First-principles data

At the LDA level, the calcium magnesium arsenide CaMg2As2 [P-3m1, no. 164] shows a calculated Eg^dir of 1.678 eV.